Calculated properties

| compound | theory | remark | result | lab value |
|---|---|---|---|---|
| film of InGaN₂(110) [wurtzite (10-10)] on HgCdO₂(100) | r2SCAN+rVV10 with HSE06 band edges | - | VBO (InGaN₂ relative to HgCdO₂) 1.25 eV; CBO (InGaN₂ relative to HgCdO₂) 0.997 eV | - |
| film of FeSi(110) on MgB₇(011) | r2SCAN+rVV10 with HSE06 band edges | - | VBO (FeSi relative to MgB₇) 0.323 eV; CBO (FeSi relative to MgB₇) -0.375 eV | - |
| film of YF₃(101) on GdNbO₄(010) | r2SCAN+rVV10 with HSE06 band edges | 4f levels left out | VBO (YF₃ relative to GdNbO₄) -2.68 eV; CBO (YF₃ relative to GdNbO₄) 2.44 eV | - |
| film of ZnSe(110) on InGaP₂(100) [zincblende (110)], lattice match 3 | r2SCAN+rVV10 with HSE06 band edges | this method missed its lab check | VBO (ZnSe relative to InGaP₂) -0.62 eV; CBO (ZnSe relative to InGaP₂) -0.06 eV | - |
| P63mc CdS(10-10) on Fd-3m Ge(100), fit 2 | r2SCAN+rVV10 with HSE06 band edges | - | VBO (CdS relative to Ge) -1.87 eV; CBO (CdS relative to Ge) -0.350 eV | the interface of Ge with CdS: valence band offset = 1.75 eV (Ge's edge is the higher, Ge overlayer on f substrate, photoemission), conduction band offset = 0 eV (in size, amorphous Ge on cleaved CdS, photoemission) |
| film of CuBr(110) on AgInS₂(110) | r2SCAN+rVV10 with HSE06 band edges | this method missed its lab check | VBO (CuBr relative to AgInS₂) 0.57 eV; CBO (CuBr relative to AgInS₂) 1.30 eV | - |
| P42/mnm MgF2(110) on P42/mnm MgH2(110) | r2SCAN+rVV10 with HSE06 band edges | - | VBO (MgF₂ relative to MgH₂) -3.95 eV; CBO (MgF₂ relative to MgH₂) 0.801 eV | - |
| film of CaPtF₆(123̄2) on PtO₂(010) | r2SCAN+rVV10 with HSE06 band edges | - | VBO (CaPtF₆ relative to PtO₂) -1.69 eV; CBO (CaPtF₆ relative to PtO₂) 0.84 eV | - |
| I41/a CaWO4(001) on I23 Bi12SiO20(100) | r2SCAN+rVV10 with HSE06 band edges | - | VBO (CaWO₄ relative to Bi₁₂SiO₂₀) -0.90 eV | - |
| film of Sr₃SiO₅(101) on InGaO₃(101̄2) | r2SCAN+rVV10 with HSE06 band edges | - | VBO (Sr₃SiO₅ relative to InGaO₃) 0.95 eV; CBO (Sr₃SiO₅ relative to InGaO₃) 3.26 eV | - |
| film of MgGeP₂(110) on CdTe(100) | r2SCAN+rVV10 with HSE06 band edges | - | VBO (MgGeP₂ relative to CdTe) -0.29 eV; CBO (MgGeP₂ relative to CdTe) 0.50 eV | - |
| film of SrCu₂O₂(100) on GeSb₂Te₄(0001) | r2SCAN+rVV10 with HSE06 band edges | - | VBO (SrCu₂O₂ relative to GeSb₂Te₄) -0.61 eV | - |
| Fm-3m K2Se(110) on Fd-3m Si(110) | r2SCAN+rVV10 with HSE06 band edges | - | VBO (K₂Se relative to Si) -1.86 eV; CBO (K₂Se relative to Si) -0.0120 eV | - |
| film of MgV₂O₆(101̄) on CaF₂(110), lattice match 4 | r2SCAN+rVV10 with HSE06 band edges | - | VBO (MgV₂O₆ relative to CaF₂) 1.56 eV; CBO (MgV₂O₆ relative to CaF₂) -3.95 eV | - |
| film of ZrS₂(0001) on Ba₄Ta₂O₉(0001) | r2SCAN+rVV10 with HSE06 band edges | - | VBO (ZrS₂ relative to Ba₄Ta₂O₉) -0.10 eV; CBO (ZrS₂ relative to Ba₄Ta₂O₉) -4.03 eV | - |
| film of Li₃Sb(110) on RbI(110), lattice match 2 | r2SCAN+rVV10 with HSE06 band edges | - | VBO (Li₃Sb relative to RbI) 3.51 eV; CBO (Li₃Sb relative to RbI) -0.0660 eV | - |